{"formula": "PbCdI4", "sg": "C2/m", "case": "Al substituting for Cd, 1 in 6", "xc": "r2SCAN+D3(BJ)", "calculated largest energy gap near the Fermi level [eV]": 1.675, "calculated gap between the highest occupied and lowest unoccupied levels [eV]": 0.000}
{"formula": "FeRhCa3O6", "sg": "R-3c, No. 167", "xc": "PBEsol0", "calculated largest energy gap near the Fermi level [eV]": 3.257, "calculated gap between the highest occupied and lowest unoccupied levels [eV]": 3.257, "largest single-site spin moment (m_max) [Bohr magnetons]": 4.095}
{"formula": "LaKSiS4", "sg": "P2_1, No. 4", "case": "substitutional Sr on the K site, 1 in every 4 substituted", "xc": "HSE06", "calculated largest energy gap near the Fermi level [eV]": 3.216, "calculated gap between the highest occupied and lowest unoccupied levels [eV]": 0.000}
{"formula": "ordered HfSn0.5Ge0.5O4", "sg": "Cmm2, No. 35", "case": "substitutional N on the O site (site 4 of 4), 1 in every 32 substituted", "xc": "DD-PBE0", "calculated largest energy gap near the Fermi level [eV]": 3.964, "calculated gap between the highest occupied and lowest unoccupied levels [eV]": 3.964, "net spin magnetization integrated over the cell [Bohr magnetons]": 1, "largest single-site spin moment (m_max) [Bohr magnetons]": 0.733}
{"formula": "MgTl2SnTe4", "sg": "I-42m", "case": "neutral Sn vacancy, 32-atom cell", "xc": "TPSSh", "calculated largest energy gap near the Fermi level [eV]": 0.804, "calculated gap between the highest occupied and lowest unoccupied levels [eV]": 0.804}
{"formula": "gallia (Ga2O3)", "sg": "R3m, No. 160", "case": "substitutional Si on the Ga site (5-fold site), 1 in every 14 substituted", "xc": "LAK", "calculated largest energy gap near the Fermi level [eV]": 2.901, "calculated gap between the highest occupied and lowest unoccupied levels [eV]": 0.000, "experimental value": "undoped Ga2O3 (monoclinic, C2/m): band gap 4.9 eV"}
{"formula": "LuCuO2", "sg": "P63/mmc", "xc": "r2SCAN0", "calculated largest energy gap near the Fermi level [eV]": 4.812, "calculated gap between the highest occupied and lowest unoccupied levels [eV]": 4.812}
{"formula": "hexagonal YGaO3", "sg": "P63cm", "case": "Cd substituting for Ga, 1 in 6", "xc": "EV93", "calculated largest energy gap near the Fermi level [eV]": 3.238, "calculated gap between the highest occupied and lowest unoccupied levels [eV]": 0.226}